First-principles data

r²SCAN predicts that La3BC2Br2 (Pnma) has an energy above hull of 0.0 meV/atom, a cohesive energy of 5.69 eV/atom, a states at Fermi level of 0.16 per eV per atom, an unenhanced Sommerfeld coefficient of 3.04 mJ/(mol K²) and a density of 5.69 g/cm³.
PBEsol+DMFT gives CaRuAs (P-6m2) an electronic heat capacity coefficient γ of 6.627 mJ/(mol K²).
r²SCAN predicts that low-temperature monoclinic BaBiO3 (P21/c) has an isochoric heat capacity (50 K) of 34.5 J/(mol K), an isochoric heat capacity (100 K) of 66.5 J/(mol K), an isochoric heat capacity (200 K) of 98.0 J/(mol K), an isochoric heat capacity (298 K) of 110.0 J/(mol K), an isochoric heat capacity (600 K) of 120.5 J/(mol K) and an isochoric heat capacity (1000 K) of 123.0 J/(mol K).
PBEsol+DMFT predicts that tetragonal TiNbAl2 (P4/mmm) has an electronic heat capacity coefficient γ of 6.844 mJ/(mol K²).
r²SCAN gives orthorhombic BaCrPu2N4 (Cmcm) a cohesive energy of 5.13 eV/atom, a states at Fermi level of 0.39 per eV per atom, an unenhanced Sommerfeld coefficient of 7.36 mJ/(mol K²), a density of 9.59 g/cm³ and a formation energy with spin-orbit coupling of -1.256 eV/atom.
r2SCAN+rVV10 predicts that hexagonal Ba3V2S7 (P63) has an isochoric heat capacity (50 K) of 89 J/(mol K), an isochoric heat capacity (100 K) of 176 J/(mol K), an isochoric heat capacity (200 K) of 250 J/(mol K), an isochoric heat capacity (298 K) of 274 J/(mol K), an isochoric heat capacity (600 K) of 292 J/(mol K) and an isochoric heat capacity (1000 K) of 296 J/(mol K).
r²SCAN gives LaRhSi2 (P21/m) an energy above hull of 18 meV/atom, a cohesive energy of 5.65 eV/atom, a states at Fermi level of 0.66 per eV per atom, an unenhanced Sommerfeld coefficient of 6.20 mJ/(mol K²) and a density of 6.46 g/cm³.
r2SCAN+rVV10 gives a-TaTiZrOx (Ta:Ti:Zr = 73:19:8) (remark: a learned potential made the glass) a vibrational entropy at 300 K of 2.36 k_B per atom and a zero-point energy of 72.3 meV/atom.
r2SCAN+rVV10 gives monoclinic Tl2Mn2TiTe6 (C2/m) an energy above hull of 47 meV/atom, a cohesive energy of 3.37 eV/atom, a states at Fermi level of 0.42 per eV per atom, an unenhanced Sommerfeld coefficient of 11.0 mJ/(mol K²), a density of 6.70 g/cm³ and a formation energy with spin-orbit coupling of -0.479 eV/atom.
PBEsol+DMFT predicts that rhombohedral BaIrRh2In4 (R-3m) has an electronic heat capacity coefficient γ of 10.584 mJ/(mol K²).
r²SCAN gives monoclinic InGaSn3 (P21/m) an energy above hull of 136 meV/atom, a cohesive energy of 2.87 eV/atom, a states at Fermi level of 0.44 per eV per atom, an unenhanced Sommerfeld coefficient of 5.25 mJ/(mol K²), a density of 6.69 g/cm³ and a formation energy with spin-orbit coupling of 0.138 eV/atom.
PBEsol gives B2 RuAl (Pm-3m) a mean linear thermal expansion coefficient at 300 K of 7.920 10⁻⁶/K, a mean Grüneisen parameter at 300 K of 1.838, a heat capacity at constant pressure at 300 K of 45.88 J/(mol K) and an entropy at 298.15 K of 50.58 J/(mol K).
r²SCAN gives hexagonal Y3PtAu2In3 (P-62m) an energy above hull of 0.0 meV/atom, a cohesive energy of 4.53 eV/atom, a states at Fermi level of 0.42 per eV per atom, an unenhanced Sommerfeld coefficient of 8.91 mJ/(mol K²), a density of 9.88 g/cm³ and a formation energy with spin-orbit coupling of -0.979 eV/atom.
r²SCAN gives rhombohedral CaIn12Sn6 (R-3) a cohesive energy of 2.67 eV/atom, a states at Fermi level of 0.45 per eV per atom, an unenhanced Sommerfeld coefficient of 20.3 mJ/(mol K²), a density of 6.62 g/cm³ and a formation energy with spin-orbit coupling of -0.015 eV/atom.
PBEsol+DMFT gives tetragonal IrNi3Cu4 (I4/mmm) (at 15 GPa) an electronic heat capacity coefficient γ of 56.888 mJ/(mol K²).
r²SCAN gives monoclinic Sr2AuIn2 (C2/m) an energy above hull of 68 meV/atom, a cohesive energy of 3.00 eV/atom, a states at Fermi level of 0.61 per eV per atom, an unenhanced Sommerfeld coefficient of 7.20 mJ/(mol K²), a density of 6.60 g/cm³ and a formation energy with spin-orbit coupling of -0.644 eV/atom.
r2SCAN+rVV10 gives orthorhombic Sr2InN (Cmcm) an energy above hull of 20 meV/atom, a cohesive energy of 3.52 eV/atom, a states at Fermi level of 0.37 per eV per atom, an unenhanced Sommerfeld coefficient of 3.44 mJ/(mol K²) and a density of 4.92 g/cm³.
PBEsol predicts that trigonal RuIr2 (P-3m1) has a lowest optical phonon at the zone centre (negative if imaginary) of 94.33 cm⁻¹, a mean linear thermal expansion coefficient at 300 K of 6.246 10⁻⁶/K, a thermal expansion coefficient across the c axis at 300 K of 6.105 10⁻⁶/K, a thermal expansion coefficient along the c axis at 300 K of 6.528 10⁻⁶/K, a mean Grüneisen parameter at 300 K of 2.422 and a heat capacity at constant pressure at 300 K of 73.92 J/(mol K).
PBEsol+DMFT predicts that tetragonal Ti2Zr2O (P4/mmm) (-0.8% biaxial strain in the (110) plane) has an electronic heat capacity coefficient γ of 16.830 mJ/(mol K²).
PBEsol+DMFT gives orthorhombic IrCo3 (Imm2) (-1.6% biaxial strain in the (001) plane) an electronic heat capacity coefficient γ of 43.20 mJ/(mol K²).
PBEsol+DMFT predicts that the (110) surface of Sc2NbZn (P4/mmm) (8.7 Å film) has an electronic heat capacity coefficient γ of 10.580 mJ/(mol K²).
r2SCAN+rVV10 predicts that Ba4Zn3 (I4/mmm) has an energy above hull of 93 meV/atom, a cohesive energy of 2.07 eV/atom, a states at Fermi level of 0.66 per eV per atom, an unenhanced Sommerfeld coefficient of 10.92 mJ/(mol K²) and a density of 4.57 g/cm³.
r²SCAN predicts that Mo3Cu (Cmmm) has a lowest optical phonon at the zone centre (negative if imaginary) of 80.66 cm⁻¹, a mean linear thermal expansion coefficient at 300 K of 7.458 10⁻⁶/K, a mean Grüneisen parameter at 300 K of 1.952, a heat capacity at constant pressure at 300 K of 96.36 J/(mol K) and an entropy at 298.15 K of 125.08 J/(mol K).
r²SCAN gives tetragonal Y11Al2Ge8 (I4/mmm) an energy above hull of 20 meV/atom, a cohesive energy of 4.90 eV/atom, a states at Fermi level of 0.37 per eV per atom, an unenhanced Sommerfeld coefficient of 18.1 mJ/(mol K²) and a density of 5.41 g/cm³.
r2SCAN+rVV10 predicts that cubic TeSe (Fm-3m) has an energy above hull of 129 meV/atom, a cohesive energy of 2.49 eV/atom, a states at Fermi level of 0.52 per eV per atom, an unenhanced Sommerfeld coefficient of 2.44 mJ/(mol K²), a density of 6.42 g/cm³ and a formation energy with spin-orbit coupling of 0.104 eV/atom.
r²SCAN predicts that Sc2Pd8Te (P4/mmm) has an energy above hull of 0.0 meV/atom, a cohesive energy of 4.66 eV/atom, a states at Fermi level of 0.27 per eV per atom, an unenhanced Sommerfeld coefficient of 6.9 mJ/(mol K²), a density of 9.65 g/cm³ and a formation energy with spin-orbit coupling of -0.734 eV/atom.
r²SCAN predicts that orthorhombic Nb2Ru2Zn (Cmcm) has an energy above hull of 83 meV/atom, a cohesive energy of 5.63 eV/atom, a states at Fermi level of 0.64 per eV per atom, an unenhanced Sommerfeld coefficient of 7.55 mJ/(mol K²) and a density of 9.85 g/cm³.
PBEsol+DMFT predicts that orthorhombic TiTaRe2 (Pmmm) has an electronic heat capacity coefficient γ of 4.668 mJ/(mol K²).
PBEsol predicts that delafossite AgAlO2 (R-3m) has a lowest optical phonon at the zone centre (negative if imaginary) of 98.64 cm⁻¹, a mean linear thermal expansion coefficient at 300 K of 7.230 10⁻⁶/K, a thermal expansion coefficient across the c axis at 300 K of 9.086 10⁻⁶/K, a thermal expansion coefficient along the c axis at 300 K of 3.518 10⁻⁶/K, a mean Grüneisen parameter at 300 K of 1.309 and a heat capacity at constant pressure at 300 K of 74.36 J/(mol K).
r²SCAN gives tetragonal Rh4Al (I4/m) an energy above hull of 58 meV/atom, a cohesive energy of 5.48 eV/atom, a states at Fermi level of 1.08 per eV per atom, an unenhanced Sommerfeld coefficient of 12.70 mJ/(mol K²) and a density of 10.64 g/cm³.
r²SCAN predicts that hexagonal Mn2Fe (P-62m) has an energy above hull of 151 meV/atom, a cohesive energy of 3.56 eV/atom, a states at Fermi level of 0.36 per eV per atom, an unenhanced Sommerfeld coefficient of 2.55 mJ/(mol K²) and a density of 6.59 g/cm³.
PBEsol+DMFT gives rhombohedral MoFeIrSn (R3m) an electronic heat capacity coefficient γ of 19.708 mJ/(mol K²).